Task: estimate the r2SCAN result for Rh$_3$Sc$_2$Si$_3$Zr in Amm2, no. 38.
Answer: nearest neighbours (Rh–Si) 2.49 Å, nearest neighbours (Sc–Si) 2.73 Å and nearest neighbours (Zr–Si) 2.75 Å